Computed values

Task: estimate the r2SCAN result for Hf4TiTa intermetallic (space group Amm2).
Answer: cell volume 249.0 Å³ and number of formula units Z 2

Task: estimate the r2SCANh result for La4O4Se3 (space group Amm2).
Answer: unit cell volume 464.9 Å³, number of atoms in the cell 22 and volume per atom 21.13 Å³

Q: What does r2SCAN give for Mg5Hg2S6Se (space group Imm2)?
A: The unit cell volume is 674.3 Å³ and the number of atoms in the cell is 28.

Task: estimate the SOGGA result for Sn6PbGeSi4 (space group C222).
Answer: conventional cell volume (Z = 2) 682.7 Å³ and volume per atom 28.45 Å³

Task: estimate the r2SCAN+U result for actinium nickel osmium oxide (Ac2NiOsO8) (space group P-1).
Answer: volume of the conventional unit cell (Z = 1) 167.8 Å³

Q: What does PET-MAD-S 1.6 (machine-learned potential) give for Sn2O (space group P-3m1)?
A: The cell volume V (3 atoms) is 61.20 Å³.

Q: What does r2SCAN give for MgSbO2Cl (space group P21/m)?
A: The unit cell volume is 163.8 Å³, the number of formula units Z is 2 and the volume per atom is 16.38 Å³.

Task: estimate the r2SCAN+SOC result for gold copper silicide (Au4CuSi) (space group P4/mmm).
Answer: cell volume V (Z = 1) 104.9 Å³

Q: What does r2SCAN give for thallium tantalum selenide (Tl3TaSe4) (space group I-43m)?
A: The unit cell volume (Z = 2) is 507.4 Å³.

Q: What does PET-OMat-S (machine-learned potential) give for silver scandium germanide (Ag2ScGe) (space group P4/mmm)?
A: The unit cell volume (Z = 1) is 74.93 Å³ and the volume per atom is 18.73 Å³.

Q: What does HSE12 give for CaLaGa4 intermetallic (space group F-43m)?
A: The unit cell volume is 512.2 Å³, the number of formula units Z is 4 and the volume per atom is 21.34 Å³.

Q: What does r2SCAN give for rubidium barium titanium oxide (Rb2Ba4Ti2O9) (space group I4/m)?
A: The cell volume (Z = 2) is 650.4 Å³.

Q: What does SevenNet-0 (machine-learned potential) give for Cr3Pd (space group Pm-3n)?
A: The cell volume V (8 atoms) is 102.3 Å³ and the volume per atom is 12.78 Å³.

Task: estimate the r2SCAN+rVV10 result for bismuth telluride (Bi8Te3) (space group R-3m).
Answer: conventional cell volume (hexagonal axes) 1157 Å³ and number of formula units Z 3

Q: What does r2SCAN give for Nd5Pt2Bi (space group I4/mcm)?
A: The volume of the conventional unit cell (Z = 4) is 919.0 Å³.

Q: What does r2SCAN give for lanthanum ruthenium tin carbide (La2Ru2Sn2C) (space group C2/m)?
A: The cell volume is 310.5 Å³ and the number of atoms in the cell is 14.

Q: What does PBEsol give for In4AlP5 (space group Imm2)?
A: The unit cell volume is 485.7 Å³ and the number of atoms in the cell is 20.

Q: What does rigid-ion Morse (force field) give for BaSrTi2O6 (space group I4mm) (remark: doubtful)?
A: The conventional cell volume (20 atoms) is 249.2 Å³.

Task: estimate the BEEF-vdW result for AlB2-type LuB2 (space group P6/mmm).
Answer: unit cell volume 33.66 Å³, number of formula units Z 1 and volume per atom 11.22 Å³

Q: What does PBEsol give for RuNiGaAl (space group P4mm)?
A: The volume of the unit cell is 50.65 Å³ and the number of atoms in the cell is 4.

Q: What does PET-OMAD-S (machine-learned potential) give for SiO2 (space group Cmcm)?
A: The unit-cell volume is 905.0 Å³ and the number of formula units Z is 16.

Q: What does r2SCAN give for copper cadmium aluminum telluride (CuCd2AlTe4) (space group I-42m)?
A: The volume of the unit cell (Z = 2) is 497.1 Å³.

Task: estimate the PBEsol+D3(BJ) result for Mg4GeSiO8 (space group P3m1).
Answer: unit cell volume 147.0 Å³, number of atoms in the cell 14 and volume per atom 10.50 Å³

Task: estimate the AM05 result for hcp Cd (space group P63/mmc).
Answer: cell volume V (2 atoms) 41.50 Å³

Q: What does r2SCAN give for YCo2Si2 (space group I4/mmm)?
A: The unit cell volume (Z = 2) is 144.3 Å³.

Q: What does PET-OMat-S (machine-learned potential) give for Sc4HfCd intermetallic (space group P4/mmm)?
A: The volume of the unit cell is 140.2 Å³ and the number of atoms in the cell is 6.

Q: What does HSEsol give for thallium silver selenide (TlAgSe) (space group Pnma)?
A: The unit cell volume is 284.4 Å³ and the number of atoms in the cell is 12.

Q: What does LDA give for ScPt2Zn (space group Fm-3m)?
A: The cell volume V (16 atoms) is 241.7 Å³ and the volume per atom is 15.11 Å³.

Q: What does r2SCAN+rVV10 give for scandium magnesium nitride (Sc3MgN) (space group Pm-3m)?
A: The unit cell volume is 91.30 Å³, the number of formula units Z is 1 and the volume per atom is 18.26 Å³.

Q: What does BLYP give for Co2TiGa (space group Fm-3m)?
A: The unit cell volume (16 atoms) is 206.6 Å³.

Task: estimate the HSE06 result for KGeBiI6 (space group P312).
Answer: unit-cell volume (Z = 1) 415.8 Å³ and volume per atom 46.20 Å³

Task: estimate the r2SCAN+SOC result for RhPt2Ga2 intermetallic (space group P-3m1).
Answer: volume of the conventional unit cell (Z = 1) 77.00 Å³